Calculated properties

With r2SCAN, we obtain for MgP2 (space group Pna21) a volume of the conventional unit cell (12 atoms) of 275.7 Å³ and a volume per atom of 22.98 Å³.
Calculations on S2 Se1 Sn3 (space group Cmcm) with PET-OMAD-S (machine-learned potential) yield a unit cell volume (Z = 4) of 588.5 Å³.
With r²SCAN+U, we obtain for Br9 Cs3 In2 Pu1 (space group C2/m) a unit cell volume of 1200 Å³ and a number of atoms in the cell of 30.
With SevenNet-l3i5 (machine-learned potential), we obtain for Al1 Ga3 O6 (space group Cm) a unit cell volume of 211.3 Å³, a number of formula units Z of 2 and a volume per atom of 10.56 Å³.
Calculations on As1 Ga3 Sb2 (space group Imm2) with PET-MAD-S 1.6 (machine-learned potential) yield a volume of the unit cell of 320.9 Å³ and a number of atoms in the cell of 12.
Calculations on As2 B1 In2 N1 (space group Cm) with HSE06 yield a unit cell volume (Z = 2) of 221.5 Å³.
Calculations on Cu1 Nb1 Ru2 W2 (space group P4mm) with BEEF-vdW yield a cell volume (6 atoms) of 91.09 Å³.
Calculations on Zn8N4H3F (space group C222) with PET-MAD-S 1.6 (machine-learned potential) yield a cell volume (Z = 2) of 334.2 Å³.
Calculations on Lu3Al5O12 (space group Ia-3d) with r2SCAN yield a unit-cell volume of 1690 Å³, a number of formula units Z of 8 and a volume per atom of 10.56 Å³.
Calculations on PtI3 (platinum triiodide) (space group P321) with r2SCAN yield a volume of the unit cell of 418.9 Å³, a number of formula units Z of 3 and a volume per atom of 34.91 Å³.
With r²SCAN+rVV10, we obtain for trigonal cesium antimony chloride (space group P-3m1) a volume of the conventional unit cell of 449.5 Å³ and a number of formula units Z of 1.
Calculations on La2Zn3 (space group P-3m1) with PBEsol yield a volume of the unit cell (5 atoms) of 108.2 Å³.
Calculations on BiSb(BO3)2 (space group P21) with HSE06 yield a volume of the unit cell of 500.6 Å³, a number of atoms in the cell of 20 and a volume per atom of 25.03 Å³.
With PET-OMAD-S (machine-learned potential), we obtain for HfSiGe2O8 (space group Cmmm) a cell volume V of 233.8 Å³ and a number of formula units Z of 2.
With LDA, we obtain for Nb1 S2 Se2 Sn1 (space group C2/m) a volume of the conventional unit cell (Z = 2) of 250.1 Å³.
With PET-OMAD-S+D3(BJ) (machine-learned potential), we obtain for orthorhombic SiS2 (space group Ibam) (remark: doubtful: it relaxed to a cell whose proportions differ from the given one's by over 8%) a unit cell volume of 266.1 Å³, a number of atoms in the cell of 12 and a volume per atom of 22.18 Å³.
With HISS, we obtain for Au4 Ca1 La1 Pd6 (space group Immm) a volume of the conventional unit cell (24 atoms) of 465.4 Å³ and a volume per atom of 19.39 Å³.
With HSE06, we obtain for Co1 Si1 Sr1 (space group P4/nmm) a cell volume (6 atoms) of 136.4 Å³ and a volume per atom of 22.73 Å³.
Calculations on Li4TiO4 (lithium orthotitanate) (space group P-43m) with r²SCANh yield a volume of the unit cell of 84.33 Å³ and a number of atoms in the cell of 9.
With PBEsol, we obtain for Nb1 Si2 Ta1 (space group Immm) a unit-cell volume of 123.2 Å³, a number of formula units Z of 2 and a volume per atom of 15.40 Å³.
Calculations on Re2 S7 Se1 W2 (space group Pm) with PBE+D3(BJ) yield a unit cell volume of 210.4 Å³ and a number of formula units Z of 1.
Calculations on YSeF (space group C2/m) with rev-vdW-DF2 yield a unit cell volume (12 atoms) of 253.0 Å³.
With GFN1-xTB (tight binding), we obtain for C1 Si11 (space group Cm) a volume of the unit cell (Z = 2) of 478.4 Å³.
Calculations on HfSe2 (hafnium diselenide) (space group Pca21) with PBEsol yield a unit cell volume of 265.0 Å³ and a number of formula units Z of 4.
Calculations on Y4MnN5 (space group I4/m) with r2SCAN yield a cell volume of 275.6 Å³ and a number of formula units Z of 2.
With r2SCAN, we obtain for Al1 Ba2 Mg3 (space group R-3m) a volume of the unit cell (hexagonal axes, Z = 3) of 569.7 Å³.
With PBEsol, we obtain for Al2 Ba1 O6 Zr1 (space group P21/m) a volume of the unit cell (Z = 2) of 277.2 Å³.
Calculations on cubic perovskite calcium zirconate with AFQMC yield a volume of the unit cell (Z = 1) of 69.02 Å³.
Calculations on Ag1 In1 S1 Se1 (space group I212121) with PBEsol yield a unit cell volume of 407.5 Å³ and a number of atoms in the cell of 16.
Calculations on Mg2HfN2 (space group R-3m) with r²SCAN+rVV10 yield a cell volume V (hexagonal axes) of 400.8 Å³ and a number of formula units Z of 6.
With MACE-MPA-0 (machine-learned potential), we obtain for Nb7 Ta1 (space group I4/mmm) a unit cell volume of 292.3 Å³, a number of formula units Z of 2 and a volume per atom of 18.27 Å³.
Calculations on F1 H4 K5 (space group Immm) with PET-MAD-S 1.6 (machine-learned potential) yield a cell volume (Z = 2) of 427.9 Å³ and a volume per atom of 21.40 Å³.